DFT-r2SCAN run on SrPtGa2 in No. 63 finished: ε_2^inter(0.5 eV) = 44, ε_2^inter(0.75 eV) = 36, ε_2^inter(1 eV) = 32, ε_2^inter(1.25 eV) = 22, ε_2^inter(1.5 eV) = 22, ε_2^inter(2 eV) = 15
r²SCAN+rVV10 run on Tl2PbS2 in P-3m1 finished: CIELAB lightness L* = 71, CIE 1976 a* coordinate = 0.00, b* coordinate in CIELAB colour space = -4, C* value in CIELAB color space = 4
DFT-r2SCAN run on triclinic strontium pyrovanadate, at T = 300 K finished: wavenumber below which vibrational modes carry 50% of the heat current = 48 cm^-1, wavenumber below which vibrational modes carry 90% of the heat current = 157 cm^-1
DFT-r2SCAN run on Ni15PtZn4 in P4/mmm finished: electronic DOS at the Fermi energy = 0.78 per eV per atom
DFT-r2SCAN run on Sc4RhTe in No. 62 finished: N(E_F) with SOC = 0.70 per eV per atom
DFT-r2SCAN run on RuPt2Au in No. 166 finished: incompressibility = 240 GPa
DFT-r2SCAN run on Ac(OH)S in No. 156 finished: density of states effective mass for electrons = 0.43 mₑ, N_c at room temperature = 7e+18 cm^-3, energy offset of the second conduction band from the first = 2.19 eV, m_h* = 1.1 mₑ, hole density-of-states effective mass = 1.9 mₑ, effective density of states at the valence band edge at room temperature = 6.7e+19 cm^-3
r²SCAN + SOC run on AgCu2TaSe4 in P-42m, holes finished: thermoelectric power at room temperature and a carrier density of 1e+18 cm⁻³ = 527 μV/K, thermoelectric power at room temperature and a carrier density of 1e+19 cm⁻³ = 333 μV/K, thermoelectric power at room temperature and a carrier density of 1e+20 cm⁻³ = 159 μV/K, thermoelectric power at room temperature and a carrier density of 1e+21 cm⁻³ = 58 μV/K
MACE-MPA-0 (machine-learned potential) run on Ru2CuAl3 in Cmmm, (010) surface, 12.5 Å film finished: surface formation energy = 1.92 J/m2
r²SCAN+rVV10 run on BiO(NO3) in Pcca finished: occupation n_2p per O atom = 4.6, mean energy of the filled oxygen 2p states measured from the valence band edge = -3.02 eV
r²SCAN+rVV10 run on 1T-titanium disulfide in No. 164 (remark: In frozen waves, with the same functional and other k-points, the mode nearest to the one at 121 cm⁻¹ lies at 139, so that frequency is doubtful) finished: percentage lattice strain Δa/a at 1% volume dilatation = 0.13, percent change in lattice parameter c per 1% change in volume = 0.74
r²SCAN+rVV10 with HSE06 band edges run on PtF4(010)/ZnO(10-10) heterointerface finished: valence band offset of PtF4 with respect to ZnO = -0.560 eV, conduction band offset of PtF4 with respect to ZnO = 0.220 eV
DFT-r2SCAN run on CuAsTeSe in No. 11 finished: volume = 24.2 Å^3/atom
DFT-r2SCAN run on thortveitite-type Sc2Ge2O7 in C2/m finished: incompressibility = 155 GPa
DFT-r2SCAN run on Ir2HfSi in No. 63 finished: reflectance dip wavelength = 680 nm, reflectivity at the dip = 43 %
DFT-r2SCAN run on LiBaGdO3 in No. 63 finished: a-axis electron effective mass = 0.36 mₑ, electron effective mass along the b axis = 0.78 mₑ, conduction-band effective mass along c = 1.1 mₑ
DFT-r2SCAN run on Sc2MnCo2 in No. 71 finished: zz component of the Sc electric-field-gradient tensor in its principal axis system = -2.95 ×10²¹ V/m², (V_xx − V_yy)/V_zz at the Sc site = 0.04, magnitude of C_Q(Sc) = 15.7 MHz, highest Sc NQR frequency = 3.36 MHz, zz component of the Mn electric-field-gradient tensor in its principal axis system = 7.78 ×10²¹ V/m², (V_xx − V_yy)/V_zz at the Mn site = 0.01
r²SCAN+rVV10 run on Mn2PtS6 in No. 12 finished: CBM effective mass = 1.30 mₑ
r²SCAN + SOC run on P2TeO6F2 in P-3, electrons (remark: The electrons are so heavy that they may hop rather than move in bands, which the calculation assumes) finished: peak relaxation-time-normalized power factor at room temperature = 4.9 ×10¹⁰ W/(m K² s), peak relaxation-time-normalized power factor at 600 K = 4.4 ×10¹⁰ W/(m K² s), peak relaxation-time-normalized power factor at 900 K = 3.4 ×10¹⁰ W/(m K² s)
HSE06 + SOC run on Rb2HgSnTe4 in No. 121, electrons in the conduction band finished: peak τ-scaled power factor σS²/τ at room temperature under the constraint abs(S) ≥ 100 μV K⁻¹ = 2.1 ×10¹⁰ W/(m K² s), peak τ-scaled power factor σS²/τ at 600 K under the constraint abs(S) ≥ 100 μV K⁻¹ = 5.9 ×10¹⁰ W/(m K² s), peak τ-scaled power factor σS²/τ at 900 K under the constraint abs(S) ≥ 100 μV K⁻¹ = 25 ×10¹⁰ W/(m K² s)
r²SCAN+rVV10 run on BaCaZnAs2 in No. 36 finished: pressure coefficient of the band gap dE_g/dP = -41.5 meV/GPa, calculated derivative of the band gap with respect to ln V = 2.00 eV, calculated volume deformation potential of the minimum direct band gap = 2.03 eV, B = 48.2 GPa
r²SCAN+rVV10 run on C15H18O7 in No. 4 finished: volume = 8.9 Å^3/atom
r²SCAN+rVV10 run on KTlSr2Br6 in No. 146 finished: directional harmonic mean hole mass ⟨1/m_h*⟩⁻¹ = 7.475 mₑ
DFT-HSE06 run on Sr3RhIn3Sn2 in No. 189 finished: calculated band gap E_g = 0.00 eV